Computed values

* AgAsS (Pnma), electrons: HSE06 + spin-orbit coupling peak relaxation-time-normalized power factor at 300 K 14 ×10¹⁰ W/(m K² s), peak relaxation-time-normalized power factor at 600 K 38 ×10¹⁰ W/(m K² s), peak relaxation-time-normalized power factor at 900 K 59 ×10¹⁰ W/(m K² s)